Computed values

According to DFT (r2SCAN), LuScIn (P63/mmc) has a convex hull distance ΔE_hull of 0.0 meV atom⁻¹, a cohesive energy per atom of 4.03 eV atom⁻¹, a total DOS at the Fermi energy of 0.91 per eV per atom, an unrenormalised electronic heat capacity coefficient of 6.42 mJ/(mol K²) and a volumetric mass density of 7.58 g/cc.
According to DFT (r2SCAN), Ba2CuIn3 (#8) has a convex hull distance ΔE_hull of 88 meV atom⁻¹, a cohesive energy per atom of 2.96 eV atom⁻¹, a total DOS at the Fermi energy of 0.69 per eV per atom, an unrenormalised electronic heat capacity coefficient of 9.78 mJ/(mol K²) and a volumetric mass density of 6.26 g/cc.
According to DFT (r2SCAN), HfZr2AuN (P4/mmm) has a convex hull distance ΔE_hull of 91 meV atom⁻¹, a cohesive energy per atom of 6.24 eV atom⁻¹, a total DOS at the Fermi energy of 0.53 per eV per atom, an unrenormalised electronic heat capacity coefficient of 6.25 mJ/(mol K²), a volumetric mass density of 10.95 g/cc and a formation energy with SOC of -1.067 eV atom⁻¹.
According to DFT (r2SCAN), gadolinium dicarbide (GdC2) (#139) has a convex hull distance ΔE_hull of 31 meV atom⁻¹, a cohesive energy per atom of 6.73 eV atom⁻¹, a total DOS at the Fermi energy of 0.26 per eV per atom, an unrenormalised electronic heat capacity coefficient of 1.80 mJ/(mol K²) and a volumetric mass density of 6.93 g/cc. In the lab, it shows a density of 6.939 g/cm³ (X-ray).
According to DFT (r2SCAN), C15 SrPt2 has a convex hull distance ΔE_hull of 0.0 meV atom⁻¹, a cohesive energy per atom of 5.33 eV atom⁻¹, a total DOS at the Fermi energy of 0.67 per eV per atom, an unrenormalised electronic heat capacity coefficient of 4.77 mJ/(mol K²), a volumetric mass density of 13.27 g/cc and a formation energy with SOC of -0.911 eV atom⁻¹. Measurements on it find a density of 13.65 g/cm³ (Cu2Mg type (C15)).
At the DFT (r2SCAN) level, ZrMnNi6 (#123) shows a convex hull distance ΔE_hull of 46 meV atom⁻¹, a cohesive energy per atom of 4.88 eV atom⁻¹, a total DOS at the Fermi energy of 0.54 per eV per atom, an unrenormalised electronic heat capacity coefficient of 10.08 mJ/(mol K²) and a volumetric mass density of 8.57 g/cc.
At the DFT (r2SCAN) level, Rh2WGa (#123) shows a convex hull distance ΔE_hull of 15 meV atom⁻¹, a cohesive energy per atom of 5.87 eV atom⁻¹, a total DOS at the Fermi energy of 0.34 per eV per atom, an unrenormalised electronic heat capacity coefficient of 3.20 mJ/(mol K²), a volumetric mass density of 13.59 g/cc and a formation energy with SOC of -0.439 eV atom⁻¹.
According to r²SCAN+rVV10, Nb2WSe2S4 (Cm) has a convex hull distance ΔE_hull of 34 meV atom⁻¹, a cohesive energy per atom of 5.43 eV atom⁻¹, a total DOS at the Fermi energy of 0.25 per eV per atom, an unrenormalised electronic heat capacity coefficient of 5.40 mJ/(mol K²), a volumetric mass density of 6.05 g/cc and a formation energy with SOC of -1.016 eV atom⁻¹.
At the DFT (r2SCAN) level, Mg5Pd2Sn4 (Pbam) shows a convex hull distance ΔE_hull of 62 meV atom⁻¹, a cohesive energy per atom of 3.05 eV atom⁻¹, a total DOS at the Fermi energy of 0.29 per eV per atom, an unrenormalised electronic heat capacity coefficient of 7.6 mJ/(mol K²), a volumetric mass density of 5.94 g/cc and a formation energy with SOC of -0.342 eV atom⁻¹.
At the DFT (r2SCAN) level, Zr3Nb2Ir3 (P63/mcm) shows a convex hull distance ΔE_hull of 0.0 meV atom⁻¹, a cohesive energy per atom of 7.18 eV atom⁻¹, a total DOS at the Fermi energy of 0.85 per eV per atom, an unrenormalised electronic heat capacity coefficient of 15.92 mJ/(mol K²), a volumetric mass density of 11.67 g/cc and a formation energy with SOC of -0.770 eV atom⁻¹.
According to DFT (r2SCAN), BaLa4Au5 (P4/mmm) has a convex hull distance ΔE_hull of 56 meV atom⁻¹, a cohesive energy per atom of 4.31 eV atom⁻¹, a total DOS at the Fermi energy of 0.75 per eV per atom, an unrenormalised electronic heat capacity coefficient of 17.8 mJ/(mol K²), a volumetric mass density of 10.02 g/cc and a formation energy with SOC of -0.837 eV atom⁻¹.
At the DFT (r2SCAN) level, Y2Co2NiB6 (#65) shows a convex hull distance ΔE_hull of 25 meV atom⁻¹, a cohesive energy per atom of 5.97 eV atom⁻¹, a total DOS at the Fermi energy of 0.33 per eV per atom, an unrenormalised electronic heat capacity coefficient of 8.6 mJ/(mol K²) and a volumetric mass density of 6.10 g/cc.